r2SCAN, against HSE06's band edges gives a silver interstitial defect (Agᵢ) in orthorhombic lanthanum gallate in Pnma, #62 a donor energy level below the bottom of the conduction band of 1.16 eV, an acceptor level above the VBM of 4.26 eV and a depth ΔE of the deepest defect level from the closer of E_c and E_v of 1.72 eV. r2SCAN+rVV10, against HSE06's band edges gives a hydrogen interstitial defect (Hᵢ) in In1 Li1 Te4 Zn2 in I4̄2m, #121 a donor energy level below the bottom of the conduction band of 1.14 eV, an acceptor level above the VBM of 1.12 eV, a depth ΔE of the deepest defect level from the closer of E_c and E_v of 1.12 eV and a formation energy of interstitial H⁺ with the Fermi level at the valence band maximum of 1.02 eV. a hydrogen-like model (on r2SCAN's band mass) predicts that interstitial Mg in inverse spinel Zn2SnO4 in Imma (remark: a hydrogen-like estimate) has a donor energy level below the bottom of the conduction band of 0.03 eV and a depth ΔE of the deepest defect level from the closer of E_c and E_v of 0.11 eV. a hydrogen-like model (on r2SCAN's band mass) predicts that a chlorine interstitial defect (Clᵢ) in ordered Hg₀.₇₅Cd₀.₂₅Se in Pmn2₁, #31 (remark: a hydrogen-like estimate) has a donor energy level below the bottom of the conduction band of 0.00 eV. a hydrogen-like model (on r2SCAN's band mass) gives a hydrogen interstitial defect (Hᵢ) in ordered InSb₀.₅P₀.₅ in I4̄2d, #122 (remark: a hydrogen-like estimate) a donor energy level below the bottom of the conduction band of 0.00 eV and a depth ΔE of the deepest defect level from the closer of E_c and E_v of 0.00 eV. r2SCAN+rVV10, against HSE06's band edges predicts that Ge on Te's site in Cd7ZnTe8 in F-43m has a donor energy level below the bottom of the conduction band of 1.47 eV. r2SCAN, against HSE06's band edges gives substitutional iron on the manganese site (FeMn) in 8-manganese tetraphosphide a donor energy level below the bottom of the conduction band of 0.77 eV, an acceptor level above the VBM of 1.37 eV, a depth ΔE of the deepest defect level from the closer of E_c and E_v of 0.77 eV, a defect emission peak energy of 0.51 eV and a classical barrier for nonradiative carrier capture of 0.18 eV. r2SCAN, against HSE06's band edges predicts that interstitial Ru in La2MgGeO6 in R-3 has a donor energy level below the bottom of the conduction band of 3.13 eV and a depth ΔE of the deepest defect level from the closer of E_c and E_v of 2.87 eV. r2SCAN+rVV10, against HSE06's band edges predicts that a selenium interstitial defect (Seᵢ) in As4 In2 Mg1 Sn1 in I4̄2m, #121 has a donor energy level below the bottom of the conduction band of 0.70 eV and a depth ΔE of the deepest defect level from the closer of E_c and E_v of 0.21 eV.